DFT results

MgZnSn2P3Sb (P1) / SG4 / unit cell volume: 202.5 Å³ / number of atoms in the cell: 8
Zr2Au2AlGa (P-4m2) / r²SCAN+D3(BJ)-ATM / unit cell volume: 122.7 Å³ / number of atoms in the cell: 6
Ta2Pd4Ag3 (C2/m) / PET-OMAD-S (machine-learned potential) / unit cell volume: 279.9 Å³ / number of formula units Z: 2
Zr2FeGaC (P4/mmm) / HISS (remark: not the ground state) / unit cell volume: 79.97 Å³ / number of atoms in the cell: 5
moncheite (platinum ditelluride) / rev-vdW-DF2 / unit cell volume (Z = 1): 75.27 Å³
PbBiHg2F7 (P1) / HSE / unit cell volume (11 atoms): 226.6 Å³
SrLa3Ir8 (R3m) / r²SCAN / unit cell volume (hexagonal axes, Z = 3): 685.4 Å³ / volume per atom: 19.04 Å³
Ga2AlSbAs2 (Imm2) / MACE-MPA-0 (machine-learned potential) / unit cell volume (12 atoms): 306.5 Å³
Nb2W5Mo5 (C2/m) / r²SCAN / unit cell volume: 385.7 Å³ / number of formula units Z: 2
YNi4Si (Cmmm) / PET-OMat-S (machine-learned potential) / unit cell volume (12 atoms): 162.8 Å³ / volume per atom: 13.56 Å³
antifluorite rubidium sulfide (Fm-3m) / PET-OMAD-S (machine-learned potential) / unit cell volume (12 atoms): 451.7 Å³ / volume per atom: 37.65 Å³
Nb2CoIrPb2 (P-4m2) / MS2 / unit cell volume: 115.2 Å³ / number of formula units Z: 1
MgZn4O5 (Cm) / rigid-ion Morse (force field) / unit cell volume: 234.9 Å³ / number of formula units Z: 2
NbVN2 (P-6m2) / GGA-PBEsol / unit cell volume (Z = 1): 38.23 Å³
TaMn (Pm-3m) / r²SCAN / unit cell volume: 28.24 Å³ / number of formula units Z: 1
Ca8InCr7F40 (P-1) / r²SCAN+U / unit cell volume (Z = 1): 804.7 Å³ / volume per atom: 14.37 Å³
In4SnO8 (C2/m) / SG4 / unit cell volume: 364.9 Å³ / number of formula units Z: 2
WTaRu6 (P-6m2) / r²SCAN / unit cell volume (Z = 1): 114.3 Å³ / volume per atom: 14.28 Å³
YRh4Ge6 (I-42m) / LDA / unit cell volume: 370.3 Å³ / number of atoms in the cell: 22
Ru2TiGe (P63/mmc) / r²SCAN / unit cell volume: 121.4 Å³ / number of formula units Z: 2
C5H12MnN2O9 (P-1) / r²SCAN+U+rVV10 / unit cell volume (Z = 2): 531.9 Å³ / volume per atom: 9.170 Å³
MgGaScO4 (Imma) / MACE-MPA-0+D3(BJ) (machine-learned potential) / unit cell volume: 316.3 Å³ / number of formula units Z: 4 / volume per atom: 11.30 Å³
Hf2Ga (I4/mcm) / PET-MAD-S 1.6 (machine-learned potential) / unit cell volume: 234.5 Å³ / number of formula units Z: 4 / volume per atom: 19.54 Å³
Zr3Co (Cmcm) / EAM (force field) (remark: doubtful: it relaxed to a cell whose proportions differ from the given one's by over 8%) / unit cell volume (Z = 4): 311.6 Å³
NbSi2 (niobium disilicide) (Cmcm) / SG4 / unit cell volume: 176.0 Å³ / number of atoms in the cell: 12 / volume per atom: 14.67 Å³
TiV2SiC4 (P3m1) / LDA / unit cell volume (Z = 1): 89.53 Å³
La2RhAs2 (P63/mmc) / r²SCAN / unit cell volume: 250.7 Å³ / number of atoms in the cell: 10
FePtPdNi (Pmmm) / PET-OMat-S (machine-learned potential) / unit cell volume (Z = 1): 54.36 Å³
Sr3CaIr2Rh6 (R3m) / PET-OMAD-S (machine-learned potential) / unit cell volume (hexagonal axes): 653.3 Å³ / number of formula units Z: 3
Sb2Se5 (C2/m) / SCAN+rVV10 / unit cell volume: 459.9 Å³ / number of formula units Z: 2
RbAs3F10 (Cm) / r²SCAN / unit cell volume (28 atoms): 528.9 Å³ / volume per atom: 18.89 Å³
K2Na2O(O2) (P-6m2) / r²SCAN / unit cell volume (Z = 1): 112.4 Å³ / volume per atom: 16.05 Å³